Calculated properties

PdAl4F15 (C2) by r2SCAN meta-GGA (remark: the magnetic order is undecided) -> total magnetic moment 1.0 μB per formula unit
Be3TiN3 (P63/mmc) by r2SCAN+rVV10 -> magnetic moment per formula unit 0.00 μB